Compound; Symmetry; Case; Functional; Remark; E_f [eV]
CaMg6ZnO8; P4/mmm; neutral vacant magnesium site (site 3 of 3), vs. pure elements, 32 atoms/cell; r2SCAN; -; 8.44
corundum-type Mg4Nb2O9; -; neutral vacant oxygen site, 6f site (0.29, 0, 0.25), under O-rich conditions; r2SCAN; -; 6.11
MgCoCuO4; Imma; neutral vacant cobalt site, vs. pure elements, 28 atoms/cell; r2SCAN+rVV10; doubtful: it includes the strain energy of another functional's geometry; 6.39
Cu2CdSnS3Se; Cm; neutral S interstitial, 32-atom cell, from the pure elements; PBEsol; -; 1.47
MgIn2Bi; P4/mmm; neutral vacant bismuth site, vs. pure elements, 32 atoms/cell; PBEsol; -; 1.03
Pd9AgBi2; P4/mmm; neutral palladium antisite on the bismuth site, vs. pure elements, 24 atoms/cell; r2SCAN; -; 1.14
Sr2ZrAlO6; Fm-3m; neutral zirconium antisite on the strontium site, vs. pure elements, 30 atoms/cell; MACE-MPA-0 (machine-learned potential); -; -3.78
ZrTi3NbN5; R3m; neutral vacant titanium site (site 3 of 3), vs. pure elements, 40 atoms/cell; r2SCAN; doubtful: the cells may differ in a second way, such as a distortion that only some of them made, so their differences needn't come from the stated change; 2.96
Bi2Sn4Se7; C2/m; neutral vacant bismuth site, Bi-rich limit; r2SCAN+rVV10; -; 0.68
ScHfRhZn; F-43m; neutral Hf-on-Zn antisite, 32-atom cell, from the pure elements; PET-OMAD-S (machine-learned potential); -; 1.63
CaInAlF6; P312; neutral Cu interstitial, 27-atom cell, from the pure elements; r2SCAN; -; 2.81
Zr2B; R3m; neutral Zr vacancy (site 2 of 4), 24-atom cell, Zr-rich; HSE06; doubtful: it includes the strain energy of another functional's geometry; 4.54
MgCdZnSe3; P3m1; neutral vacant magnesium site, vs. pure elements, 54 atoms/cell; optPBE-vdW; doubtful: it includes the strain energy of another functional's geometry; 4.53
AcAuAsH; P3m1; neutral gold interstitial, vs. pure elements, 32 atoms/cell; rSCAN; doubtful: it includes the strain energy of another functional's geometry; 2.33
CsRbHgF6; P3m1; neutral Li interstitial, 27-atom cell, from the pure elements; r2SCAN+D4; -; -5.50
Zr6Rh7Al16; Fm-3m; neutral vacant aluminum site, at (0.34, 0.34, 0.34), Wyckoff 32f, μ_Al at the Al-rich limit; r2SCAN; -; 2.54
W3B2; P4/mbm; neutral W vacancy (6-fold site), 30-atom cell, W-rich; PBEsol; -; 2.11
Ba2V2O7; P-1; neutral V vacancy, site 2i at 0.23 0.4 0.6, V-rich; r2SCAN; -; 11.14
monoclinic indium vanadate; C2/m; neutral vacant indium site, Wyckoff position 4g (0, 0.19, 0), In-rich limit; r2SCAN; -; 7.86
In2Ga3As4Sb; I-4m2; neutral As-on-In antisite, 30-atom cell, from the pure elements; PBEsol; -; 1.27
Ga3AlSb4; P-43m; neutral Sb vacancy, Sb-rich; r2SCAN+rVV10; -; 3.43
ordered GaAs0.25P0.75; P-43m; neutral vacant phosphorus site, P-rich limit; r2SCAN; -; 3.89
Cu2SnTeS2; Imm2; neutral Cu vacancy, Cu-rich; r2SCAN; -; 0.33
Zr10In3Bi3; P-62m; neutral vacant zirconium site (8-fold site), vs. pure elements, 32 atoms/cell; PET-OMat-S (machine-learned potential); -; 1.58
CoFeV5N7; P3m1; neutral vacant nitrogen site, N-rich limit; r2SCAN; -; 0.40
Bi7O5F11; C2; neutral vacant oxygen site, 4c site (0.11, 0.73, 0.95), under O-rich conditions; r2SCAN; -; 3.78
Ag12Zn3Ga; P4/mmm; neutral vacant silver site (site 3 of 5), vs. pure elements, 32 atoms/cell; PET-OMat-S (machine-learned potential); -; 0.60
Cu2NiMnO4; P2/m; neutral vacant nickel site, Ni-rich limit; r2SCAN+U; -; 3.56
Mg2TiRh4In; P4/mmm; neutral In vacancy, 32-atom cell, from the pure elements; BLYP; doubtful: it includes the strain energy of another functional's geometry; 1.94
Ba2AgGa3Al4; P-4m2; neutral vacant barium site, Ba-rich limit; r2SCAN; -; 3.34
CuSn2S4; Fd-3m; neutral vacant sulfur site, vs. pure elements, 28 atoms/cell; PBEsol; -; 1.07
HfVBr6; P-31m; neutral hafnium interstitial, vs. pure elements, 24 atoms/cell; r2SCAN+D3(BJ); -; 2.20